First-principles data

When trigonal magnesium arsenide is calculated with PBEsol, the unit cell volume is 105.1 Å³ and the number of formula units Z is 1.